{"compound": "HfNi2", "space_group": "Fd-3m", "system": "on the lattice of HfW2", "method": "DFT (PBEsol)", "nearest-neighbor distance averaged over all atoms [angstrom]": 2.820, "average of the 6 shortest interatomic distances from the Ni site [angstrom]": 2.667}
{"compound": "griceite (lithium fluoride)", "system": "ε = +3% along [001], all other strain components zero", "method": "DFT (PBEsol)", "nearest-neighbor distance averaged over all atoms [angstrom]": 2.001, "d_min(F–first shell) [angstrom]": 2.001, "longest F bond length in the first coordination shell [angstrom]": 2.062}
{"compound": "Pt₂Cu intermetallic", "space_group": "P3̄m1", "system": "at the lattice parameters of Al₂Cu", "method": "DFT (PBEsol)", "nearest-neighbor distance averaged over all atoms [angstrom]": 2.560, "average of the 12 shortest interatomic distances from the Pt site [angstrom]": 2.749}
{"compound": "lithium antimonide", "space_group": "Fm3̄m", "system": "+1.6% biaxial (001) strain at constant perpendicular cell length", "method": "r2SCAN meta-GGA", "nearest-neighbor distance averaged over all atoms [angstrom]": 2.859, "d_min(Sb–first shell) [angstrom]": 2.859, "longest Sb bond length in the first coordination shell [angstrom]": 2.859}
{"compound": "TeSe₃", "space_group": "R3̄c", "method": "r2SCAN meta-GGA", "nearest-neighbor distance averaged over all atoms [angstrom]": 2.825, "unit-cell parameter a [angstrom]": 7.072, "length of lattice vector c [angstrom]": 13.91, "average of the 2 shortest interatomic distances from the Se site [angstrom]": 2.825}
{"compound": "Mo2GeSi", "space_group": "Fm-3m", "system": "on the lattice of Ru2GeSi", "method": "DFT (PBEsol)", "nearest-neighbor distance averaged over all atoms [angstrom]": 2.559, "average of the 8 shortest interatomic distances from the Mo site [angstrom]": 2.559}
{"compound": "sodium antimonide (NaSb)", "space_group": "P2₁/c", "system": "(001)-oriented surface, d_slab = 16.7 Å", "method": "DFT (PBE)", "nearest-neighbor distance averaged over all atoms [angstrom]": 3.064, "height difference between the highest and lowest nuclei in the film [angstrom]": 15.24, "closest atom–atom distance [angstrom]": 2.893}
{"compound": "zirconium silicide (Zr₃Si)", "space_group": "Pm3̄m", "system": "at the lattice parameters of Zr₃Al", "method": "DFT (PBEsol)", "nearest-neighbor distance averaged over all atoms [angstrom]": 3.061, "average of the 12 shortest interatomic distances from the Si site [angstrom]": 3.061}
{"compound": "PtNiGeSi", "space_group": "Pmn21", "system": "+1.5% shear strain between [100] and [010]", "method": "DFT (PBEsol)", "nearest-neighbor distance averaged over all atoms [angstrom]": 2.363, "d_min(Si–first shell) [angstrom]": 2.330, "longest Si bond length in the first coordination shell [angstrom]": 2.856}
{"compound": "titanium orthosilicate", "space_group": "P4̄2₁m", "system": "at the lattice parameters of GeSiO₄", "method": "DFT (PBE)", "nearest-neighbor distance averaged over all atoms [angstrom]": 1.793, "average of the 6 shortest interatomic distances from the Ti site [angstrom]": 1.930}
{"compound": "tantalum carbide (TaC₂)", "space_group": "P6/mmm", "system": "at the lattice parameters of TaB₂", "method": "DFT (PBEsol)", "nearest-neighbor distance averaged over all atoms [angstrom]": 1.997, "average of the 3 shortest interatomic distances from the C site [angstrom]": 1.783}
{"compound": "InGaSbP₃", "space_group": "P3m1", "system": "at the lattice parameters of InGaAlP₃", "method": "r2SCAN meta-GGA", "nearest-neighbor distance averaged over all atoms [angstrom]": 2.379, "average of the 4 shortest interatomic distances from the Sb site [angstrom]": 2.557}
{"compound": "SnGeSSe", "space_group": "R3m", "system": "(11-20) surface, 8.0 Å film", "method": "r2SCAN meta-GGA", "nearest-neighbor distance averaged over all atoms [angstrom]": 2.550, "height difference between the highest and lowest nuclei in the film [angstrom]": 6.337, "closest atom–atom distance [angstrom]": 2.506}
{"compound": "antifluorite Li2Se", "space_group": "Fm-3m", "system": "+2% uniaxial strain along [111], other dimensions held", "method": "DFT (PBEsol)", "nearest-neighbor distance averaged over all atoms [angstrom]": 2.587, "d_min(Se–first shell) [angstrom]": 2.587, "longest Se bond length in the first coordination shell [angstrom]": 2.621}
{"compound": "TiAl3-type TaGa₃", "system": "+2.4% biaxial (001) strain at constant perpendicular cell length", "method": "DFT (PBEsol)", "nearest-neighbor distance averaged over all atoms [angstrom]": 2.734, "d_min(Ta–first shell) [angstrom]": 2.734, "longest Ta bond length in the first coordination shell [angstrom]": 2.898}
{"compound": "magnesium zinc telluride (MgZn₂Te₃)", "space_group": "P3m1", "system": "at the lattice parameters of MgCd₂Te₃", "method": "DFT (PBEsol)", "nearest-neighbor distance averaged over all atoms [angstrom]": 2.757, "average of the 4 shortest interatomic distances from the Zn site [angstrom]": 2.772}
{"compound": "L12 TaIr3", "space_group": "Pm-3m", "system": "(111) surface, 6.8 Å film", "method": "DFT (PBE)", "nearest-neighbor distance averaged over all atoms [angstrom]": 2.706, "height difference between the highest and lowest nuclei in the film [angstrom]": 4.396, "closest atom–atom distance [angstrom]": 2.696}
{"compound": "barium vanadium hydride (BaV₂H₂)", "space_group": "P3̄m1", "method": "DFT (PBEsol)", "remark": "doubtful", "nearest-neighbor distance averaged over all atoms [angstrom]": 1.876, "first-shell ⟨d⟩ at the V site [angstrom]": 1.707}
{"compound": "cadmium selenide", "system": "(110)-oriented film, roughly 9 Å in thickness, outermost Se sites occupied by Te", "method": "DFT (PBE)", "nearest-neighbor distance averaged over all atoms [angstrom]": 2.670, "out-of-plane distance between the outermost atoms [angstrom]": 7.519, "substituent–host nearest-neighbor distance in the film [angstrom]": 2.770}
{"compound": "IrCoGeSi", "space_group": "P2₁", "system": "(100)-oriented surface, d_slab = 18.8 Å", "method": "DFT (PBE)", "nearest-neighbor distance averaged over all atoms [angstrom]": 2.384, "height difference between the highest and lowest nuclei in the film [angstrom]": 17.42, "closest atom–atom distance [angstrom]": 2.342}
{"compound": "tungsten titanium carbide (WTiC)", "space_group": "Cmmm", "system": "at the lattice parameters of HfTiC", "method": "DFT (PBEsol)", "nearest-neighbor distance averaged over all atoms [angstrom]": 2.148, "average of the 3 shortest interatomic distances from the W site [angstrom]": 2.254}
{"compound": "CV₂", "space_group": "P3̄m1", "system": "(112̄0)-oriented surface, d_slab = 5.7 Å", "method": "DFT (PBEsol)", "nearest-neighbor distance averaged over all atoms [angstrom]": 1.965, "height difference between the highest and lowest nuclei in the film [angstrom]": 4.402, "closest atom–atom distance [angstrom]": 1.938}
{"compound": "RbBSe₃", "space_group": "P2₁/c", "system": "(001)-oriented surface, d_slab = 11.9 Å", "method": "r2SCAN meta-GGA", "nearest-neighbor distance averaged over all atoms [angstrom]": 2.322, "height difference between the highest and lowest nuclei in the film [angstrom]": 11.88, "closest atom–atom distance [angstrom]": 1.870}
{"compound": "B₂NP", "space_group": "P3m1", "system": "ε = +2.4% along [11̄00], all other strain components zero", "method": "DFT (PBEsol)", "nearest-neighbor distance averaged over all atoms [angstrom]": 1.693, "d_min(P–first shell) [angstrom]": 1.854, "longest P bond length in the first coordination shell [angstrom]": 1.975}